Computed values

compound	space group	method	slope of ln(magnetic moment) vs. ln(volume)	bulk modulus [GPa]
monoclinic Y8Ni2S	C2/m, no. 12	r²SCAN	0.23	51.1
TiMnRuSi	F-43m	r²SCAN	2.14	225
Ti10Ge7	P-31m	r²SCAN	4.20	138
CoRhIrPt	P4mm	r²SCAN	1.30	269
orthorhombic GdOsB2	Pnma, no. 62	r²SCAN	0.05	209
monoclinic Sr8SbP4	C2/m, no. 12	r²SCAN+rVV10	-0.45	21.1
cubic TiFeCo2	Fm-3m, no. 225	r²SCAN	0.74	179
cubic W3Co3C	Fd-3m, no. 227	r²SCAN	2.04	294
orthorhombic Fe3Pt	Immm, no. 71	r²SCAN	0.40	197
orthorhombic Ta5FeRu6	Immm, no. 71	r²SCAN	1.46	259
cubic Gd3ZrO	Pm-3m, no. 221	r²SCAN	0.38	63.1
orthorhombic FeNi4Rh	Amm2, no. 38	r²SCAN	0.50	218